Within r2SCAN + SOC, MnRhGe (space group P6_3/mmc) is found to have a magneto-crystalline anisotropy energy density K_MCA of 2.03 MJ/m³, a magnetic anisotropy energy (MAE) of 0.55 meV per magnetic atom, an anisotropy field of 4.8 T, a magnetic hardness parameter √(K/(μ₀M_s²)) of 1.52, a theoretical maximum energy product of 221 kJ/m³ and a total spin magnetisation (μ₀M_spin) of 1.05 T.

Within r2SCAN + SOC, CrPd6Te (space group P4/mmm) is found to have a magneto-crystalline anisotropy energy density K_MCA of -0.71 MJ/m³ and a magnetic anisotropy energy (MAE) of -0.56 meV per magnetic atom.